Computed values

Q: What does r2SCAN+U give for MnSbO₄ (Cmmm, no. 65)?
A: The entropy of lattice vibrations at 50 K is 4.2 J/(mol K), the entropy of lattice vibrations at 100 K is 19.8 J/(mol K), the entropy of lattice vibrations at 200 K is 60.6 J/(mol K), the entropy of lattice vibrations at 298 K is 99.0 J/(mol K), the entropy of lattice vibrations at 600 K is 186.0 J/(mol K) and the entropy of lattice vibrations at 1000 K is 258.0 J/(mol K).

Task: estimate the r2SCAN, quasi-harmonic to first order, at constant pressure, with the electrons' part, if any result for face-centered cubic Sm.
Answer: r2SCAN isobaric heat capacity at 300 K 25.7 J/(mol K)
Experimentally, Sm (R-3m) has a heat capacity of 29.6 J/(mol K) (298 K).

Task: estimate the r2SCAN+rVV10 result for amorphous Al39B22Ca20Si19 oxide (remark: a learned potential made the glass).
Answer: vibrational entropy (300 K) 1.78 k_B per atom and zero-point vibrational energy 97.3 meV atom⁻¹

Task: estimate the r2SCAN, quasi-harmonic to first order, at constant pressure, with the electrons' part, if any result for chalcopyrite AlCuTe₂.
Answer: r2SCAN isobaric heat capacity at 300 K 94.8 J/(mol K)

Task: estimate the r2SCAN+rVV10 result for PtAsS₄ (C2/m, no. 12).
Answer: E_above_hull 74 meV atom⁻¹, cohesive energy per atom 3.80 eV/atom, N(EF) 0.54 per eV per atom, unrenormalised electronic heat capacity coefficient 7.62 mJ/(mol K²), D_calc 5.54 g/cm^3 and formation energy E_f calculated with spin–orbit coupling (SOC) -0.221 eV/atom

Q: What does r²SCAN give for In₄Zn₃ (P6/mmm, no. 191)?
A: The E_above_hull is 76 meV atom⁻¹, the cohesive energy per atom is 1.93 eV/atom, the N(EF) is 0.34 per eV per atom, the unrenormalised electronic heat capacity coefficient is 5.60 mJ/(mol K²) and the D_calc is 7.23 g/cm^3.

Q: What does r²SCAN give for La3Cu6Ga5 (Immm)?
A: The E_above_hull is 66 meV atom⁻¹, the cohesive energy per atom is 3.94 eV/atom, the N(EF) is 0.61 per eV per atom, the unrenormalised electronic heat capacity coefficient is 20.3 mJ/(mol K²) and the D_calc is 7.50 g/cm^3.

Task: estimate the r2SCAN+U result for CoFeO(PO4) (Pnma).
Answer: constant-volume heat capacity at 50 K 16.8 J/(mol K), constant-volume heat capacity at 100 K 53.6 J/(mol K), constant-volume heat capacity at 200 K 107.2 J/(mol K), constant-volume heat capacity at 298 K 137.6 J/(mol K), constant-volume heat capacity at 600 K 176.8 J/(mol K) and constant-volume heat capacity at 1000 K 190.4 J/(mol K)

Q: What does r²SCAN give for AuNiF (Cmc2₁, no. 36)?
A: The E_above_hull is 277 meV atom⁻¹, the cohesive energy per atom is 3.84 eV/atom, the N(EF) is 0.31 per eV per atom, the unrenormalised electronic heat capacity coefficient is 2.22 mJ/(mol K²), the D_calc is 10.33 g/cm^3 and the formation energy E_f calculated with spin–orbit coupling (SOC) is -0.852 eV/atom.

Task: estimate the PBEsol+DMFT result for NiGe (F4̄3m, no. 216).
Answer: Sommerfeld parameter γ 2.676 mJ/(mol K²)

Task: estimate the r²SCAN result for AgPtLa₂ (P4/mmm, no. 123).
Answer: E_above_hull 79 meV atom⁻¹, cohesive energy per atom 4.82 eV/atom, N(EF) 1.01 per eV per atom, unrenormalised electronic heat capacity coefficient 9.52 mJ/(mol K²), D_calc 9.26 g/cm^3 and formation energy E_f calculated with spin–orbit coupling (SOC) -0.697 eV/atom

Q: What does r²SCAN give for Rb2LiPO4 (Cmc21)?
A: The constant-volume heat capacity at 50 K is 46.4 J/(mol K), the constant-volume heat capacity at 100 K is 81.6 J/(mol K), the constant-volume heat capacity at 200 K is 120.8 J/(mol K), the constant-volume heat capacity at 298 K is 145.6 J/(mol K), the constant-volume heat capacity at 600 K is 179.2 J/(mol K) and the constant-volume heat capacity at 1000 K is 191.2 J/(mol K).

Q: What does r²SCAN give for β-Li3PO4 (Pmn21)?
A: The constant-volume heat capacity at 50 K is 8.8 J/(mol K), the constant-volume heat capacity at 100 K is 35.2 J/(mol K), the constant-volume heat capacity at 200 K is 92.0 J/(mol K), the constant-volume heat capacity at 298 K is 128.0 J/(mol K), the constant-volume heat capacity at 600 K is 173.6 J/(mol K) and the constant-volume heat capacity at 1000 K is 188.8 J/(mol K).

Q: What does PET-OMAD-S (machine-learned potential) give for MgTaRuIr (F-43m)?
A: The frequency of the lowest Γ-point optical mode (negative values denote imaginary frequencies) is 155.6 cm^-1, the mean linear thermal expansivity at 300 K is 7.117 ×10⁻⁶ K⁻¹, the overall Grueneisen parameter (T = 300 K) is 1.838, the heat capacity Cp at 300 K is 92.80 J/(mol K) and the third-law entropy at 298.15 K is 118.68 J/(mol K).

Task: estimate the r²SCAN result for InAu₈Ag₄ (Pmm2, no. 25).
Answer: E_above_hull 66 meV atom⁻¹, cohesive energy per atom 3.21 eV/atom, N(EF) 0.27 per eV per atom, unrenormalised electronic heat capacity coefficient 8.3 mJ/(mol K²), D_calc 14.56 g/cm^3 and formation energy E_f calculated with spin–orbit coupling (SOC) -0.032 eV/atom

Task: estimate the r²SCAN result for SrCo2AsN (Cmcm).
Answer: E_above_hull 36 meV atom⁻¹, cohesive energy per atom 4.28 eV/atom, N(EF) 0.50 per eV per atom, unrenormalised electronic heat capacity coefficient 5.85 mJ/(mol K²) and D_calc 6.61 g/cm^3

Q: What does r2SCAN+U give for CoY₂GeO₆ (P2₁/c, no. 14)?
A: The constant-volume heat capacity at 50 K is 22 J/(mol K), the constant-volume heat capacity at 100 K is 73 J/(mol K), the constant-volume heat capacity at 200 K is 153 J/(mol K), the constant-volume heat capacity at 298 K is 193 J/(mol K), the constant-volume heat capacity at 600 K is 233 J/(mol K) and the constant-volume heat capacity at 1000 K is 243 J/(mol K).

Q: What does PBEsol+DMFT give for NiIr₄Si₂ (R3̄m, no. 166)?
A: The Sommerfeld parameter γ is 10.339 mJ/(mol K²).

Task: estimate the r²SCAN result for Y₃CBiN (P3̄m1, no. 164).
Answer: E_above_hull 124 meV atom⁻¹, cohesive energy per atom 5.57 eV/atom, N(EF) 0.31 per eV per atom, unrenormalised electronic heat capacity coefficient 4.38 mJ/(mol K²), D_calc 6.94 g/cm^3 and formation energy E_f calculated with spin–orbit coupling (SOC) -1.053 eV/atom

Q: What does r²SCAN give for Ga₃Pt₂Ba (Cmcm, no. 63)?
A: The E_above_hull is 34 meV atom⁻¹, the cohesive energy per atom is 4.44 eV/atom, the N(EF) is 0.37 per eV per atom, the unrenormalised electronic heat capacity coefficient is 5.22 mJ/(mol K²), the D_calc is 10.21 g/cm^3 and the formation energy E_f calculated with spin–orbit coupling (SOC) is -0.775 eV/atom.

Q: What does r²SCAN give for Si3C (P-4m2)?
A: The E_above_hull is 412 meV atom⁻¹, the cohesive energy per atom is 5.14 eV/atom, the N(EF) is 0.07 per eV per atom, the unrenormalised electronic heat capacity coefficient is 0.68 mJ/(mol K²) and the D_calc is 2.72 g/cm^3.

Task: estimate the r²SCAN result for InHfS2 (R3m).
Answer: E_above_hull 70 meV atom⁻¹, cohesive energy per atom 4.95 eV/atom, N(EF) 0.42 per eV per atom, unrenormalised electronic heat capacity coefficient 3.92 mJ/(mol K²), D_calc 6.27 g/cm^3 and formation energy E_f calculated with spin–orbit coupling (SOC) -1.280 eV/atom

Q: What does PBEsol+DMFT give for AlPd₈ (I4/mmm, no. 139)?
A: The Sommerfeld parameter γ is 23.940 mJ/(mol K²).

Q: What does PBEsol+DMFT give for Cu₈Ti (I4/mmm, no. 139)?
A: The Sommerfeld parameter γ is 19.647 mJ/(mol K²).

Task: estimate the r²SCAN result for Rh₂Ni₅ (C2/c, no. 15).
Answer: E_above_hull 31 meV atom⁻¹, cohesive energy per atom 4.85 eV/atom, N(EF) 1.22 per eV per atom, unrenormalised electronic heat capacity coefficient 20.16 mJ/(mol K²) and D_calc 10.16 g/cm^3

Q: What does r²SCAN give for Au₅MgCa (I4̄m2, no. 119)?
A: The E_above_hull is 0.0 meV atom⁻¹, the cohesive energy per atom is 3.56 eV/atom, the N(EF) is 0.32 per eV per atom, the unrenormalised electronic heat capacity coefficient is 5.25 mJ/(mol K²), the D_calc is 12.83 g/cm^3 and the formation energy E_f calculated with spin–orbit coupling (SOC) is -0.578 eV/atom.

Q: What does r²SCAN give for La3AgSiS7 (P63)?
A: The constant-volume heat capacity at 50 K is 78 J/(mol K), the constant-volume heat capacity at 100 K is 168 J/(mol K), the constant-volume heat capacity at 200 K is 245 J/(mol K), the constant-volume heat capacity at 298 K is 271 J/(mol K), the constant-volume heat capacity at 600 K is 292 J/(mol K) and the constant-volume heat capacity at 1000 K is 296 J/(mol K).

Q: What does PBEsol+DMFT give for CrC (Cmcm, no. 63) (in the CrB lattice)?
A: The Sommerfeld parameter γ is 5.024 mJ/(mol K²).

Q: What does r²SCAN give for SnAu₂Sr₈ (C2/m, no. 12)?
A: The E_above_hull is 102 meV atom⁻¹, the cohesive energy per atom is 2.65 eV/atom, the N(EF) is 0.50 per eV per atom, the unrenormalised electronic heat capacity coefficient is 13.0 mJ/(mol K²), the D_calc is 4.70 g/cm^3 and the formation energy E_f calculated with spin–orbit coupling (SOC) is -0.438 eV/atom.

Task: estimate the PET-MAD, harmonic, on a structure that the potential relaxed and DFT didn't result for La2Mg3N4 (P63/mmc).
Answer: MLIP ratio of the top to the bottom of the first phonon gap (1 if gapless) 1.16, EZP (ML potential) 54.3 meV atom⁻¹ and harmonic lattice entropy at 298 K from ML force field phonons 202.5 J/(mol K)

Task: estimate the PBEsol+DMFT result for VSi₇C₈ (P3m1, no. 156).
Answer: Sommerfeld parameter γ 13.50 mJ/(mol K²)

Q: What does r2SCAN+rVV10 give for a-La–Zr–O–N (19.6 at.% La, 19.6 at.% Zr, 45.7 at.% O and 15.2 at.% N) (remark: a learned potential made the glass)?
A: The vibrational entropy (300 K) is 2.77 k_B per atom and the zero-point vibrational energy is 58.1 meV atom⁻¹.